DFT results

Compound & Symmetry & System & Functional & Remark & E_vac − E_F [eV] & expt. \\
\hline
LiPdH3 & Pm-3m & (211) surface & r2SCAN & - & 4.28 & - \\
tetragonal Cr3GeN & P-421m & (001) surface, 2 Cr termination above 2 N & r2SCAN & - & 4.25 & - \\
Ti5Ni3 & P4/mmm & (110) surface, 8.4 Å film & HSE06 & - & 3.95 & - \\
rhombohedral CaNd3Te4 & R-3m & (01-18) surface & r2SCAN & - & 2.72 & - \\
tetragonal Ir4Rh & I4/m & (110) surface, 8.5 Å slab & r2SCAN+SOC & - & 5.10 & - \\
orthorhombic HfZr2 & Cmcm & (001) surface, 12.7 Å slab & PBEsol & - & 4.34 & - \\
Y3Ag2Au & P4/mmm & (001) surface, ending in Ag over Y & r2SCAN & - & 4.03 & - \\
hexagonal Ca3Sn & P63/m & (10-11) surface, 12.4 Å slab & PBEsol & - & 3.27 & - \\
ScZr3N & Pm-3m & (111) surface, ending in half a plane of N over ScZr3 & r2SCAN & - & 4.10 & - \\
orthorhombic Li4Si2H & Cmmm & (010) surface, Li termination above Si & r2SCAN & - & 3.91 & - \\
cubic TaFeCoGa & F-43m & (111) surface, Fe termination above Ta & r2SCAN & - & 4.21 & - \\
CoNi2 & P-3m1 & (01-11) surface & r2SCAN & - & 4.96 & - \\
tetragonal RuNi2Cu2Al5 & P4/mmm & (110) surface, 6.3 Å slab & PBEsol & - & 4.75 & - \\
GdH2 & Fm-3m & (100) surface, ending in half a plane of Gd over 2 H & r2SCAN & - & 2.57 & - \\
pyrochlore Nd2Pt2O7 & - & (331) surface, O termination above O and Nd3PtO4 & r2SCAN & - & 5.01 & - \\
hexagonal Nb9PdAs7 & P-6 & (21-30) surface, Nb (out of Nb2As) termination above As & r2SCAN & - & 4.14 & - \\
cubic Rh6Al2B & Fm-3m & (111) surface, 13.5 Å slab & optB88-vdW & - & 5.21 & - \\
orthorhombic FeSeS & Pmn21 & (001) surface, S termination above Fe & r2SCAN & - & 5.63 & - \\
orthorhombic ErNiSi3 & Cmmm & (131) surface, NiSi3 termination above 2 Er & r2SCAN & - & 4.08 & - \\
L10 PtCd & - & (201) surface & r2SCAN & - & 4.33 & - \\
monoclinic Pt4Ag & C2/m & (001) surface, 6.0 Å slab & r2SCAN+rVV10 & - & 6.07 & - \\
monoclinic Cu2HgSnTe2Se2 & C2 & (110) surface, Se termination above Cu, Se and Sn & r2SCAN+rVV10 & - & 5.73 & - \\
tetragonal Sc2TiPt3 & P4/mmm & (213) surface & PBEsol & - & 3.67 & - \\
Ti3Mo4C7 & R-3m & (01-18) surface & r2SCAN & - & 3.78 & - \\
tetragonal Au2GaSb & I-42d & (110) surface, 11.2 Å slab & optB86b-vdW & doubtful: the cells may differ in a second way, such as a distortion that only some of them made, so their differences needn't come from the stated change & 4.70 & - \\
orthorhombic HfZr5N3 & Cmmm & (110) surface, half a layer of N termination above Hf & r2SCAN & - & 3.66 & - \\
Co2NbGa & Fm-3m & (111) surface, ending in Nb over Co & r2SCAN & - & 3.12 & - \\
bcc Fe & - & (211) surface, Fe termination above Fe & r2SCAN & - & 4.03 & Fe (Im-3m): work function 4.67 eV \\
CsCl-type TiRh & - & (100) surface, half a layer of Rh termination above Ti & r2SCAN & - & 4.10 & - \\
orthorhombic NiAuF & Cmc21 & (021) surface, half a layer of Au termination above F & r2SCAN & - & 5.79 & - \\
tetragonal ZrNi4As2 & P42/mnm & (211) surface & r2SCAN & - & 4.51 & - \\
tetragonal ZrW4Mo5 & P4/mmm & (101) surface, 12.4 Å slab & HSE06 & - & 3.89 & - \\